First-principles data

At the r2SCAN+D3(BJ) level, vanadium sulfide (V2S5) (P21/m, no. 11) ((001)-plane biaxial strain: +1%) shows a min. optical phonon freq. at Γ (imag. as negative) of 55.21 cm⁻¹.